Rb5H4Cl (space group Immm); SevenNet-0 (machine-learned potential) (remark: without LO-TO splitting); ω_max(Γ): 578 1/cm
YMg(111) on CoSn(0001); r2SCAN+rVV10; W_sep: 3.52 J m⁻²; minimum interfacial distance: 2.77 Å; ΔΦ (YMg relative to CoSn): -1.95 eV
ScNbFe4 (space group F-43m); DFT-r2SCAN; average Bader volume per Sc atom: 10.3 Å³; average Bader volume per Nb atom: 16.6 Å³; average Bader volume per Fe atom: 14.4 Å³
NiIr2Zn3 (space group Cmmm); DFT-r2SCAN; bandwidth of hyperbolic dispersion: 0.00 eV; average interband dielectric loss factor ε″ over the 800–2500 nm band: 22